Simulation summary

Task: estimate the r2SCAN meta-GGA result for Co₄Nb₅Ge in C2/m, no. 12.
Answer: cell volume V 2024 Å³ and number of atoms in the cell 140

Q: What does r2SCAN+U give for FeTiB₂O₆ in R3̄, no. 148?
A: The volume of the conventional unit cell (hexagonal axes) is 280.2 Å³ and the number of atoms in the cell is 30.

Q: What does r2SCANh give for LiZnPS4 in I-4?
A: The cell volume V is 298.5 Å³ and the number of atoms in the cell is 14.

Q: What does r2SCAN meta-GGA give for TiMoC2 in P-6m2?
A: The unit cell volume is 40.68 Å³ and the number of formula units Z is 1.

Task: estimate the DFT (PBE) result for clinopyroxene MgGeO3 in C2/c.
Answer: cell volume V 451.3 Å³ and number of atoms in the cell 40

Q: What does MACE-MPA-0 (machine-learned potential) give for In₂Sc₂C in R3̄m, no. 166?
A: The cell volume V (hexagonal axes, Z = 3) is 306.1 Å³ and the volume per atom is 20.41 Å³.

Q: What does SevenNet-l3i5 (machine-learned potential) give for PtAu in P-6m2?
A: The unit-cell volume (Z = 1) is 33.72 Å³ and the volume per atom is 16.86 Å³.

Task: estimate the PET-OMat-S (machine-learned potential) result for ZnCdSSe in R3m, no. 160.
Answer: cell volume V (hexagonal axes) 298.1 Å³, number of formula units Z 3 and volume per atom 24.84 Å³

Task: estimate the PBE+D3(BJ) result for InSr₂SbO₆ in P4/mmm, no. 123.
Answer: volume of the conventional unit cell 142.4 Å³ and number of atoms in the cell 10

Task: estimate the DFT (PBE) result for NbHfCN in P4/mmm, no. 123.
Answer: unit cell volume 46.20 Å³ and number of atoms in the cell 4

Task: estimate the DFT (PBEsol) result for ScSe in P6₃/mmc, no. 194.
Answer: conventional cell volume (4 atoms) 79.43 Å³

Q: What does PET-OMat-S (machine-learned potential) give for AuCeGe in P6₃mc, no. 186?
A: The volume of the unit cell is 137.9 Å³, the number of atoms in the cell is 6 and the volume per atom is 22.98 Å³.

Task: estimate the r2SCAN meta-GGA result for TaGaAs in P4/nmm.
Answer: cell volume V (6 atoms) 101.2 Å³

Task: estimate the r2SCAN meta-GGA result for Rh₂PuSi₂ in I4/mmm, no. 139 (remark: not the ground state).
Answer: volume of the unit cell (Z = 2) 165.0 Å³

Task: estimate the r2SCAN+rVV10 result for AgCsSiCl₆ in P2₁, no. 4.
Answer: unit cell volume 503.5 Å³ and number of atoms in the cell 18

Q: What does DFT (PBEsol) give for wurtzite BeS?
A: The unit-cell volume is 56.79 Å³ and the number of atoms in the cell is 4.

Q: What does r2SCAN0 give for PdTl₂O₂ in Cmc2₁, no. 36?
A: The unit cell volume is 404.0 Å³ and the number of formula units Z is 4.

Task: estimate the DFT (PBEsol) result for Ba₂N in R3̄m, no. 166.
Answer: cell volume (hexagonal axes, 9 atoms) 298.9 Å³

Q: What does SevenNet-l3i5 (machine-learned potential) give for Na2PbGeSe4 in Cm?
A: The conventional cell volume (16 atoms) is 427.3 Å³.

Q: What does r2SCAN meta-GGA give for Ga₃Al₃Ag₈ in Pm, no. 6?
A: The conventional cell volume is 235.2 Å³ and the number of formula units Z is 1.

Task: estimate the SOGGA11 result for Al₂BaGe₂ in Fmmm, no. 69 (remark: doubtful: it relaxed to a cell whose proportions differ from the given one's by over 8%).
Answer: conventional cell volume 498.5 Å³ and number of formula units Z 4

Q: What does rev-vdW-DF2 give for Hf₃Se₅S in P31m, no. 157?
A: The unit cell volume (Z = 1) is 222.5 Å³.

Task: estimate the r2SCAN meta-GGA result for NbTi₄O₅ in P4/mmm, no. 123.
Answer: cell volume V (30 atoms) 342.9 Å³ and volume per atom 11.43 Å³

Task: estimate the revPBE result for ZrWAlC in P-6m2.
Answer: unit cell volume (Z = 2) 122.0 Å³